Simulation summary

compound & space group & case & functional & result \\
\hline
SrNiGe & P213 & - & r²SCAN & Fermi-level density of states 0.22 per eV per atom \\
TaSn$_2$PtS$_8$ & #10 & ε$_{biax}$ = -0.5% in the (001) plane & r2SCAN+rVV10 & E(ε) − E(0) 0.560 meV per atom; average of the two in-plane principal stresses (tension taken as positive) -0.858 GPa \\
MgSiO3 & Pbcn & at 600 K & r²SCAN & phonon frequency at which cumulative κ$_{lat}$ reaches 50% of the total 123 cm^-1; phonon frequency at which cumulative κ$_{lat}$ reaches 90% of the total 495 cm^-1 \\
Sr2Au5Zn5 & Pmmm & - & r²SCAN & Fermi-level density of states 0.35 per eV per atom \\
Mg3Mn2Si4O14 & C2/c & - & HSE06 & calculated E$_g$^dir 3.99 eV \\
CeTbSe$_2$S & #63 & - & r2SCAN+rVV10 & spin splitting between the valence band edges 0.61 eV; opposite-spin CBM relative to the overall CBM 0.12 eV \\
Ag$_{16}$ScGa$_7$B$_8$Se$_{32}$ & #82 & - & HSE06 & magnetic moment 0.00 μ_B/atom \\
Rb$_3$Tl$_2$InI$_6$ & #12 & - & r2SCAN+rVV10 & E above hull 27 meV per atom; cohesion energy 2.70 eV/atom; mass density 4.71 g cm⁻³; formation energy with SOC -1.117 eV/atom \\
Al5P2As3 & Imm2 & - & GGA-PBEsol & calculated bandgap energy 1.29 eV \\
La$_2$MgNi$_3$Sn$_4$ & #115 & - & r²SCAN & bulk resistivity times mean free path along the axis where the product is largest 28.4 ×10⁻¹⁶ Ω m² \\
ordered Sc$_{1.5}$In$_{0.5}$N & #194 & - & r²SCAN & r2SCAN square-wire resistivity ρ (w = 8 nm, T = 300 K, any SOC correction included) 21.5 micro-ohm cm; Drude relaxation time at 300 K (r2SCAN, with any spin-orbit correction) 16.3 fs; Ziman resistivity ρ$_e$-ph at T = 77 K (r²SCAN plus SOC correction, if any) 2.33 micro-ohm cm; unscreened plasma frequency (r2SCAN, spin-orbit corrected where applicable) 4.11 eV; d ln ρ$_e$-ph/dT at T = 300 K (r2SCAN, SOC-corrected where applicable) 0.405 % per K; resistivity anisotropy ρ$_{max}$/ρ$_{min}$ 15.43 \\
TlC$_6$OF$_5$ & #2 & electron carriers & HSE06 with spin–orbit coupling & maximum S²σ/τ at 300 K 3.5 ×10¹⁰ W/(m K² s); maximum S²σ/τ at 600 K 9.4 ×10¹⁰ W/(m K² s); maximum S²σ/τ at 900 K 16 ×10¹⁰ W/(m K² s) \\